r²SCAN+D3(BJ) gives rhombohedral WO2 [R3m] a volume of the unit cell (hexagonal axes, 9 atoms) of 102.5 Å³. DFT (r2SCAN) predicts that cubic Li2PdSb [F-43m] has a unit cell volume of 255.2 Å³, a number of formula units Z of 4 and a volume per atom of 15.95 Å³. DFT (r2SCAN) gives Na3Si5B3O16 [P63] a volume of the unit cell of 591.3 Å³ and a number of atoms in the cell of 54. DFT (r2SCAN) predicts that NbRuIrCo [Pmmm] has a unit cell volume of 55.01 Å³ and a number of formula units Z of 1. Tersoff (force field) predicts that tetragonal Si3C [P-4m2] has a unit cell volume of 57.35 Å³ and a number of atoms in the cell of 4. DFT (PBEsol) gives triclinic MgGe2O5 [P-1] a cell volume of 162.7 Å³ and a number of formula units Z of 2. DFT (r2SCAN) gives hexagonal Ti3Rh2In3 [P-62m] a cell volume of 140.8 Å³ and a number of atoms in the cell of 8. rev-vdW-DF2 predicts that V3TeSe [Cmcm] (remark: doubtful: it relaxed to a cell whose proportions differ from the given one's by over 8%) has a conventional cell volume of 362.2 Å³ and a number of atoms in the cell of 20.